Crystal	Symmetry	Functional	Result
monoclinic ordered ZrSe₁.₅S₁.₅	Pm	HSE06+D3	unit cell volume 172.1 Å³; number of atoms in the cell 8
monoclinic vanadium tungsten germanide (VWGe₄)	C2/m	GGA-PBEsol	volume of the conventional unit cell 175.1 Å³; number of formula units Z 2; volume per atom 14.59 Å³
orthorhombic gallium aluminum phosphide (Ga₂AlP₃)	Imm2	PET-OMat-S (machine-learned potential)	volume of the unit cell 250.5 Å³; number of formula units Z 2
rhombohedral ordered Ba₄Ga₂Hf₀.₅Ti₀.₅TeO₁₂	R-3m	r²SCAN	volume of the conventional unit cell (hexagonal axes, 120 atoms) 1675 Å³
NaCl-type ScAs	-	r²SCAN	unit-cell volume 164.9 Å³; number of formula units Z 4
orthorhombic strontium manganese oxide (Sr₂Mn₂O₅)	Pbam	r2SCAN+U	unit-cell volume (Z = 2) 226.8 Å³; volume per atom 12.60 Å³
hexagonal Hg₃B₂Ge₃C₂	P-6m2	GGA-PBE	unit cell volume (Z = 1) 178.5 Å³; volume per atom 17.85 Å³
cubic Sc-Bi compound ScBi	Pm-3m	MACE-MPA-0 (machine-learned potential)	conventional cell volume (2 atoms) 51.62 Å³; volume per atom 25.81 Å³
cubic barium europium tungsten oxide (Ba₂EuWO₆)	Fm-3m	r²SCAN	unit cell volume 624.4 Å³; number of atoms in the cell 40; volume per atom 15.61 Å³
monoclinic hafnium nitride (Hf₄N₅)	C2/m	r²SCAN	volume of the conventional unit cell (36 atoms) 456.1 Å³
hexagonal InGaO3	P63/mmc	r²SCAN	conventional cell volume (10 atoms) 115.0 Å³
WPd8	I4/mmm	HSE	volume of the conventional unit cell (18 atoms) 266.5 Å³; volume per atom 14.81 Å³
Ni3Si	Pm-3m	r²SCAN	unit cell volume 41.60 Å³; number of atoms in the cell 4
orthorhombic zinc hafnium oxide (Zn₂HfO₄)	Pbam	r²SCAN	volume of the unit cell (Z = 2) 163.4 Å³
monoclinic lead silicide (PbSi₅)	C2/m	PET-OMat-S (machine-learned potential)	volume of the unit cell 559.7 Å³; number of atoms in the cell 24
tetragonal Ni-Pd-Au-Sn compound NiPdAu₂Sn₈	I4/mmm	MACE-MPA-0 (machine-learned potential)	volume of the unit cell (Z = 2) 585.0 Å³
rhombohedral ordered Ga₀.₇₅Al₀.₂₅P₀.₇₅Sb₀.₂₅	R3m	GAM	unit cell volume (hexagonal axes, 24 atoms) 554.8 Å³
Sr3P2	C2/m	optPBE-vdW	unit cell volume (30 atoms) 985.4 Å³
tetragonal Ta-Mo compound Ta₃Mo₄	I4/mmm	PET-OMat-S (machine-learned potential)	cell volume V 233.7 Å³; number of formula units Z 2; volume per atom 16.69 Å³
L21 NbCo₂Sn	-	HSE	cell volume (Z = 4) 235.2 Å³
monoclinic Li(NH₃)Cl	P2₁	r2SCAN+rVV10	unit-cell volume 137.3 Å³; number of formula units Z 2
monoclinic cesium cadmium tin telluride (Cs₂Cd₂SnTe₄)	C2/m	PET-OMAD-S (machine-learned potential)	unit-cell volume (18 atoms) 661.9 Å³
InAl2B2As5	R3m	r²SCAN	conventional cell volume (hexagonal axes) 607.1 Å³; number of formula units Z 3; volume per atom 20.24 Å³
Ta3Nb5	R32	r²SCAN	cell volume V (hexagonal axes) 445.1 Å³; number of atoms in the cell 24
tetragonal V-Ru-Ga compound V₅RuGa₂	P-4m2	GGA-PBEsol	unit cell volume 104.6 Å³; number of atoms in the cell 8; volume per atom 13.07 Å³
tetragonal palladium nickel copper silicide (PdNiCuSi)	I-4m2	HSE	unit cell volume (Z = 2) 96.74 Å³
Hf3SiC	Cmcm	GGA-PBEsol	cell volume 321.6 Å³; number of formula units Z 4
KLaHfTiO6	F-43m	PET-OMAD-S (machine-learned potential)	unit-cell volume (Z = 4) 509.2 Å³
orthorhombic gallium tantalum oxide (GaTa₃O₉)	Pmc2₁	r2SCANh	unit cell volume 312.0 Å³; number of atoms in the cell 26
monoclinic LiC₂O₂	C2/m	r²SCAN	unit cell volume 219.5 Å³; number of formula units Z 4
rhombohedral iron telluride (Fe₂Te₃)	R-3	GGA-PBEsol	cell volume (hexagonal axes) 596.9 Å³; number of formula units Z 6; volume per atom 19.90 Å³
trigonal manganese titanium sulfide (MnTi₂S₆)	P-3m1	HSE	cell volume 197.2 Å³; number of formula units Z 1